MnCr2S4 (C2/m) was studied in r²SCAN, where its cell volume V equals 244.0 Å³, its number of formula units Z equals 2 and its volume per atom equals 17.43 Å³.

Within SevenNet-l3i5 (machine-learned potential), Mg2Zn2S3Te (R3m) is found to have a cell volume (hexagonal axes, 24 atoms) of 575.3 Å³.

LaNiSi2 (Cmcm) was studied in PBEsol, where its conventional cell volume equals 280.0 Å³ and its number of formula units Z equals 4.

Mo3Ag2Si5 (P4/nmm) was studied in r²SCAN, where its unit cell volume (Z = 2) equals 288.8 Å³.

RuNi2Ge3 (P4/mmm) was studied in MACE-MPA-0 (machine-learned potential), where its unit cell volume (6 atoms) equals 79.58 Å³.

RbCdBiBr6 (P312) was studied in TM, where its unit cell volume (Z = 1) equals 338.5 Å³.

BeZn5S6 (P3m1) was studied in HSE06, where its volume of the unit cell equals 228.1 Å³, its number of atoms in the cell equals 12 and its volume per atom equals 19.00 Å³.

LiAg2Bi (Fm-3m) was studied in PBEsol, where its unit cell volume equals 315.0 Å³ and its number of atoms in the cell equals 16.

Mn3ICl7 (Cm) was studied in r2SCAN+U+rVV10, where its unit cell volume equals 548.7 Å³, its number of formula units Z equals 2 and its volume per atom equals 24.94 Å³.

Hg4TeSO8 (P2) was studied in rev-vdW-DF2, where its cell volume V equals 256.4 Å³ and its number of atoms in the cell equals 14.

Within r2SCAN+rVV10, InGeBr3 (Cmcm) is found to have a unit cell volume of 591.2 Å³ and a number of formula units Z of 4.

Within r²SCAN, TlBa4InTa2O12 (P4/m) is found to have a unit cell volume (20 atoms) of 292.8 Å³.

Within PBEsol, rock-salt YP (Fm-3m) is found to have a unit cell volume (8 atoms) of 175.7 Å³.

Sr3Pt3Al (Cmcm) was studied in r²SCAN, where its unit cell volume (28 atoms) equals 694.1 Å³.

Ti3NiRh2GaAl2 (Amm2) was studied in r²SCAN, where its volume of the conventional unit cell equals 262.1 Å³ and its number of atoms in the cell equals 18.

KC9 (C2/m) was studied in r2SCAN+rVV10, where its volume of the conventional unit cell equals 498.8 Å³, its number of formula units Z equals 4 and its volume per atom equals 12.47 Å³.